Task: estimate the r2SCAN result for Sr5ZrTi4O15 (P4/mmm).
Answer: unit cell volume 310.8 Å³ and number of formula units Z 1

Task: estimate the r2SCAN+D3(BJ) result for triclinic W2SeS2Te (P1, No. 1).
Answer: unit cell volume (12 atoms) 247.2 Å³

Q: What does r2SCAN+D3(BJ) give for rhombohedral VTe2 (R3m, No. 160)?
A: The unit cell volume (hexagonal axes) is 231.8 Å³ and the number of formula units Z is 3.

Q: What does SCAN+rVV10 give for rhombohedral Sc2S2Se (R-3m, No. 166)?
A: The cell volume V (hexagonal axes, 15 atoms) is 336.4 Å³ and the volume per atom is 22.42 Å³.

Q: What does r2SCAN+U give for tetragonal Cr2TiO6 (P42/mnm, No. 136)?
A: The unit cell volume (Z = 2) is 176.8 Å³ and the volume per atom is 9.820 Å³.

Task: estimate the MACE-MPA-0 (machine-learned potential) result for orthorhombic AlNb2Mo3 (Cmmm, No. 65).
Answer: cell volume V (Z = 2) 196.5 Å³

Q: What does PBEsol give for rhombohedral SnSi7 (R3, No. 146)?
A: The conventional cell volume (hexagonal axes) is 462.0 Å³ and the number of atoms in the cell is 24.

Q: What does PET-OMAD-S (machine-learned potential) give for hexagonal ZnZr3 (P63/mmc, No. 194)?
A: The unit-cell volume (Z = 2) is 158.7 Å³ and the volume per atom is 19.84 Å³.